DFT results

Task: estimate the r2SCAN meta-GGA result for orthorhombic La3Ir2Cu3 [Cmcm, no. 63].
Answer: absorption of a small sphere in water (400 to 700 nm) 14 μm²/μm³ and absorption of a small sphere in water (700 to 1350 nm) 5.5 μm²/μm³

Q: What does r²SCAN+rVV10 give for rhombohedral KTl2InCl6 [R-3, no. 148]?
A: The electron density of states mass is 2.7 m_e, the effective density of conduction states at 300 K is 1.1e+20 per cm³, the distance to the next conduction band is 1.07 eV, the hole mass is 2.6 m_e, the hole density of states mass is 2.5 m_e and the effective density of valence states at 300 K is 9.8e+19 per cm³.

Q: What does PET-OMat corrected by r²SCAN+U, by classical dynamics give for CaPrCrO4 [Cmc21] (remark: an upper limit)?
A: The log10 of O's tracer diffusion coefficient (or its upper limit) at 1200 K with 2% of its sites empty, in dynamics under a potential corrected by DFT is -7.59 cm²/s and the log ionic conductivity of O (or its upper limit) at 1200 K with 2% of its sites empty is -2.38 log₁₀ of S/cm.

Task: estimate the r2SCAN meta-GGA result for tetragonal Ca2FePt3Ge4 [P-4m2, no. 115].
Answer: elastic constant (C11) 148 GPa, elastic constant (C12) 74.3 GPa, elastic constant (C13) 102 GPa, elastic constant (C33) 157 GPa, elastic constant (C44) 39.1 GPa and elastic constant (C66) 23.3 GPa